According to r²SCAN, ZrGa2Al (I-4m2) has a conventional cell volume of 138.1 Å³, a number of formula units Z of 2 and a volume per atom of 17.26 Å³.